Simulation summary

crystal & symmetry & method & remark & result \\
\hline
Pt$_{5}$Ge$_{2}$ & C2/c & PET-MAD-S 1.6 (machine-learned potential) & doubtful & unit cell volume (28 atoms) 448.0 Å³ \\
AuSrP & P$\bar{6}$m2 & PBEsol & - & unit cell volume 67.81 Å³; number of atoms in the cell 3 \\
W$_{2}$N$_{3}$ & P$\bar{6}$2m & r2SCAN & - & unit cell volume (10 atoms) 111.9 Å³; volume per atom 11.19 Å³ \\
CuSe2Cl & P21/c & PET-OMat-S+D3(BJ) (machine-learned potential) & - & unit cell volume 362.0 Å³; number of formula units Z 4; volume per atom 22.62 Å³ \\
ordered In$_{0.25}$Ga$_{0.75}$Te$_{0.25}$Se$_{0.25}$S$_{0.5}$ & Cm & PBEsol+D3(BJ) & - & unit cell volume 392.8 Å³; number of atoms in the cell 16 \\
Cu2Sb-type MnAlGe & P4/nmm & r2SCAN & - & unit cell volume 89.04 Å³; number of formula units Z 2 \\
ZnHgTe$_{2}$ & P3m1 & Stillinger-Weber (force field) & - & unit cell volume 123.5 Å³; number of formula units Z 1 \\
Ag3Br5 & C2/m & PBEsol & - & unit cell volume 427.7 Å³; number of atoms in the cell 16; volume per atom 26.73 Å³ \\
Os$_{5}$Co & R32 & PET-OMat-S (machine-learned potential) & - & unit cell volume (hexagonal axes) 248.1 Å³; number of formula units Z 3; volume per atom 13.79 Å³ \\
Fe$_{4}$ScB$_{4}$ & P2$_{1}$/m & r2SCAN & - & unit cell volume 170.5 Å³; number of atoms in the cell 18 \\
TiTaW4 & Cmmm & optB88-vdW & - & unit cell volume (Z = 2) 196.1 Å³ \\
Pd$_{6}$GeSi$_{2}$ & P$\bar{6}$2m & MACE-MPA-0 (machine-learned potential) & - & unit cell volume 133.5 Å³; number of atoms in the cell 9 \\